Simulation summary

r2SCAN run on strontium silver germanide SrAg6Ge2 (P4/mmm, tetragonal) finished: Fermi-level density of states = 0.29 per eV per atom
r2SCAN run on NbIr3Al2 (P4/mmm) finished: Fermi-level density of states = 0.28 per eV per atom
r2SCAN run on Dy3InC (Pm-3m) finished: Fermi-level density of states = 0.078 per eV per atom
r2SCAN run on YRuGe (I4/mmm) finished: Fermi-level density of states = 0.38 per eV per atom